Within r2SCAN, MnSr2O3F (space group P4/nmm) is found to have a volume of the conventional unit cell (14 atoms) of 191.9 Å³.